Calculated properties

Hf<sub>5</sub>ZrSn<sub>2</sub>Ge in Amm2 / TM / unit-cell volume: 375.4 Å³ / number of atoms in the cell: 18 / volume per atom: 20.86 Å³